First-principles data

1. cubic GaMn₂Ta [Fm3̄m, cubic]: r2SCAN unit cell volume (Z = 4) 232.8 Å³
2. monoclinic GeSe (germanium selenide) [P2₁/m, monoclinic]: optB86b-vdW unit-cell volume 187.2 Å³, number of formula units Z 4
3. monoclinic As₂SbY [Pm, monoclinic]: r²SCAN+rVV10 cell volume 101.5 Å³, number of formula units Z 1
4. Ti3Ta13Hg4 [Pmm2]: PBEsol unit cell volume (Z = 1) 358.8 Å³
5. monoclinic HfMg₂OS₃ [Cm, monoclinic]: r2SCAN unit-cell volume (14 atoms) 294.9 Å³, volume per atom 21.07 Å³
6. monoclinic Al₄Co [C2/m, monoclinic]: r2SCAN volume of the conventional unit cell 145.3 Å³, number of atoms in the cell 10
7. LuIrF6 [R-3]: PET-OMat-S (machine-learned potential) conventional cell volume (hexagonal axes, 24 atoms) 390.0 Å³
8. monoclinic B₂Co₃ [P2₁/c, monoclinic]: r2SCAN cell volume V 663.2 Å³, number of atoms in the cell 80